{"compound": "CaLa₄As₅", "space_group": "Immm", "method": "r2SCAN+rVV10", "ρ × λ (worst axis) [×10⁻¹⁶ Ω m²]": 44.6}
{"compound": "monoclinic MnGeO₃", "method": "r2SCAN+U and HSE06", "maximum polar LO phonon wavenumber [cm^-1]": 869}
{"compound": "MnIr₃", "space_group": "Pmmm", "method": "r2SCAN meta-GGA", "magnetic moment per atom [Bohr magnetons per atom]": 0.00}
{"compound": "MgZn2O3", "space_group": "Imm2", "system": "O vacancy, site 4d at 0 0.17 0.75", "method": "r2SCAN with HSE06 band edges", "remark": "further charges may be stable", "full width at half maximum of the emission band at room temperature for hole capture at charge 0 [eV]": 0.56}
{"compound": "LaTa₃O₉", "space_group": "P2₁/m", "system": "vacancy on the lanthanum sublattice (VLa), at the chemical potential limit most favorable to the defect", "method": "r2SCAN with HSE06 band edges", "remark": "By its imaginary polar vibration the perfect crystal would distort at 0 K, and these numbers are for the undistorted form", "energy of defect formation with the Fermi level at the gap centre [eV]": 1.74}
{"compound": "Ba₂ZnSeO₆", "space_group": "Fm3̄m", "system": "(001) in-plane biaxial strain of +2.4%, no out-of-plane cell relaxation", "method": "r2SCAN+D3(BJ)", "energy difference ΔE with respect to the unstrained lattice [meV per atom]": 11.58, "mean in-plane stress σ∥ (positive = tensile) [GPa]": 5.537}
{"compound": "LiAlB₁₄", "space_group": "Imma", "system": "free carriers (electrons)", "method": "HSE06 + spin-orbit coupling", "Seebeck coefficient α for a doping density of 1e+18/cm³ at 900 K [μV K⁻¹]": -597, "Seebeck coefficient α for a doping density of 1e+19/cm³ at 900 K [μV K⁻¹]": -400, "Seebeck coefficient α for a doping density of 1e+20/cm³ at 900 K [μV K⁻¹]": -210, "Seebeck coefficient α for a doping density of 1e+21/cm³ at 900 K [μV K⁻¹]": -66}
{"compound": "AgCu2RuF8", "space_group": "P-1", "method": "r2SCAN+U", "heat of formation [eV atom⁻¹]": -1.72}
{"compound": "MgZn₂HgSTe₃", "space_group": "Amm2", "method": "PBEsol+D3", "remark": "doubtful: the gap is so narrow that the bands may be inverted", "electron effective mass [m0]": 0.05}
{"compound": "La8MgNi2Al", "space_group": "Imm2", "method": "r2SCAN meta-GGA", "heat of formation [eV atom⁻¹]": -0.21}
{"compound": "SrGe₂Sb₂", "space_group": "C2/m", "method": "r2SCAN meta-GGA", "V/N [Å³ per atom]": 28.7}
{"compound": "LaNi₂(100) [Fd3̄m] grown on SrSiO₃(111̄) [C2/c]", "method": "r2SCAN+rVV10", "remark": "this method failed a lab check: work of separation", "W_sep [J m⁻²]": 0.89}
{"compound": "TiWP₂", "space_group": "Imm2", "method": "r2SCAN meta-GGA", "heat of formation [eV atom⁻¹]": -0.88}
{"compound": "Na3Ba4CuTe4F4", "space_group": "P-42m", "method": "HSE06 hybrid DFT", "calculated E_gap with SO coupling [eV]": 2.98}
{"compound": "Y₂Co₂Si₂C", "space_group": "C2/m", "method": "r2SCAN meta-GGA", "C11 [GPa]": 249, "C12 [GPa]": 49.6, "C13 [GPa]": 58.9, "C22 [GPa]": 249, "C23 [GPa]": 105, "C33 [GPa]": 221}
{"compound": "RbLi2CuSe2", "space_group": "I4mm", "method": "DFT (PBEsol)", "a-axis length [Å]": 4.625, "c-axis length [Å]": 13.58, "D_calc [g/cm³]": 3.668, "mean distance to the closest neighbouring atom [Å]": 2.516}